Calculated properties

| Compound | Symmetry | Method | Result |
|---|---|---|---|
| Sr3Ir4Si4 | Immm | r2SCAN | interband contribution to ε_2 at 0.5 eV 47; interband contribution to ε_2 at 0.75 eV 45; interband contribution to ε_2 at 1 eV 30; interband contribution to ε_2 at 1.25 eV 26; interband contribution to ε_2 at 1.5 eV 20; interband contribution to ε_2 at 2 eV 18 |
| Co3Al4 | #166 | r2SCAN | interband contribution to ε_2 at 3 eV 12; interband contribution to ε_2 at 5 eV 14 |
| MnAuAl | #194 | r2SCAN | interband contribution to ε_2 at 3 eV 18; interband contribution to ε_2 at 5 eV 6.0 |
| MgRh6In5 | #65 | r2SCAN | interband contribution to ε_2 at 3 eV 11; interband contribution to ε_2 at 5 eV 9.3 |
| LaIrPtGa2 | P4/nmm | r2SCAN | interband contribution to ε_2 at 0.5 eV 54; interband contribution to ε_2 at 0.75 eV 40; interband contribution to ε_2 at 1 eV 35; interband contribution to ε_2 at 1.25 eV 25; interband contribution to ε_2 at 1.5 eV 22; interband contribution to ε_2 at 2 eV 21 |
| Y4Pd15In | #123 | r2SCAN | interband contribution to ε_2 at 0.5 eV 59; interband contribution to ε_2 at 0.75 eV 23; interband contribution to ε_2 at 1 eV 15; interband contribution to ε_2 at 1.25 eV 12; interband contribution to ε_2 at 1.5 eV 13; interband contribution to ε_2 at 2 eV 19 |
| ScNb3In2C2 | #156 | r2SCAN | interband contribution to ε_2 at 0.5 eV 47; interband contribution to ε_2 at 0.75 eV 43; interband contribution to ε_2 at 1 eV 43; interband contribution to ε_2 at 1.25 eV 29; interband contribution to ε_2 at 1.5 eV 21; interband contribution to ε_2 at 2 eV 22 |
| Sr2BiPdO6 | P21/c | r2SCAN | interband contribution to ε_2 at 3 eV 5.8; interband contribution to ε_2 at 5 eV 2.2 |
| LaAu4Cd2 | I4/mmm | r2SCAN | interband contribution to ε_2 at 3 eV 11; interband contribution to ε_2 at 5 eV 5.3 |
| NdB6 | Pm-3m | r2SCAN | interband contribution to ε_2 at 0.5 eV 8.3; interband contribution to ε_2 at 0.75 eV 2.2; interband contribution to ε_2 at 1 eV 0.84; interband contribution to ε_2 at 1.25 eV 0.48; interband contribution to ε_2 at 1.5 eV 0.49; interband contribution to ε_2 at 2 eV 0.55 |
| Hf3RhCu2 | #65 | r2SCAN | interband contribution to ε_2 at 3 eV 8.5; interband contribution to ε_2 at 5 eV 11 |
| YScZn2 | #123 | r2SCAN | interband contribution to ε_2 at 3 eV 13; interband contribution to ε_2 at 5 eV 4.9 |
| NdOs2Si2 | I4/mmm | r2SCAN | interband contribution to ε_2 at 3 eV 9.3; interband contribution to ε_2 at 5 eV 9.8 |
| Nb2NiSe4S2 | #12 | r2SCAN+rVV10 | interband contribution to ε_2 at 0.5 eV 9.0; interband contribution to ε_2 at 0.75 eV 5.8; interband contribution to ε_2 at 1 eV 4.6; interband contribution to ε_2 at 1.25 eV 8.0; interband contribution to ε_2 at 1.5 eV 6.6; interband contribution to ε_2 at 2 eV 9.6 |
| Sc4Ir7Si6 | Im-3m | r2SCAN | interband contribution to ε_2 at 3 eV 21; interband contribution to ε_2 at 5 eV 11 |
| Ca3Cu2Sn3 | #63 | r2SCAN | interband contribution to ε_2 at 0.5 eV 22; interband contribution to ε_2 at 0.75 eV 20; interband contribution to ε_2 at 1 eV 15; interband contribution to ε_2 at 1.25 eV 14; interband contribution to ε_2 at 1.5 eV 18; interband contribution to ε_2 at 2 eV 20 |
| Sc2CoRh | #123 | r2SCAN | interband contribution to ε_2 at 0.5 eV 54; interband contribution to ε_2 at 0.75 eV 45; interband contribution to ε_2 at 1 eV 35; interband contribution to ε_2 at 1.25 eV 20; interband contribution to ε_2 at 1.5 eV 15; interband contribution to ε_2 at 2 eV 12 |
| MoCrIr2 | #123 | r2SCAN | interband contribution to ε_2 at 0.5 eV 77; interband contribution to ε_2 at 0.75 eV 58; interband contribution to ε_2 at 1 eV 44; interband contribution to ε_2 at 1.25 eV 38; interband contribution to ε_2 at 1.5 eV 37; interband contribution to ε_2 at 2 eV 36 |
| hexagonal close-packed Ni | - | r2SCAN | interband contribution to ε_2 at 0.5 eV 39; interband contribution to ε_2 at 0.75 eV 29; interband contribution to ε_2 at 1 eV 30; interband contribution to ε_2 at 1.25 eV 43; interband contribution to ε_2 at 1.5 eV 35; interband contribution to ε_2 at 2 eV 20 |
| Sc5NbRu6 | #71 | r2SCAN | interband contribution to ε_2 at 0.5 eV 41; interband contribution to ε_2 at 0.75 eV 21; interband contribution to ε_2 at 1 eV 8.1; interband contribution to ε_2 at 1.25 eV 5.6; interband contribution to ε_2 at 1.5 eV 12; interband contribution to ε_2 at 2 eV 18 |
| LaYRu | P21/c | r2SCAN | interband contribution to ε_2 at 3 eV 15; interband contribution to ε_2 at 5 eV 6.8 |
| YPd2ZnGa2 | #164 | r2SCAN | interband contribution to ε_2 at 0.5 eV 67; interband contribution to ε_2 at 0.75 eV 52; interband contribution to ε_2 at 1 eV 30; interband contribution to ε_2 at 1.25 eV 19; interband contribution to ε_2 at 1.5 eV 19; interband contribution to ε_2 at 2 eV 14 |
| Pd3Au8 | C2/m | r2SCAN | interband contribution to ε_2 at 0.5 eV 84; interband contribution to ε_2 at 0.75 eV 27; interband contribution to ε_2 at 1 eV 14; interband contribution to ε_2 at 1.25 eV 17; interband contribution to ε_2 at 1.5 eV 16; interband contribution to ε_2 at 2 eV 14 |
| La2MgRh3P4 | #115 | r2SCAN | interband contribution to ε_2 at 3 eV 12; interband contribution to ε_2 at 5 eV 8.3 |